Calculated properties

We ran r2SCAN on CuInSnO4 (No. 26) and found that its unit cell volume is 176.0 Å³ and its number of formula units Z is 2. We ran SevenNet-l3i5 (machine-learned potential) on InGaSb2 (No. 156) and found that its unit cell volume is 132.9 Å³, its number of formula units Z is 1 and its volume per atom is 33.24 Å³.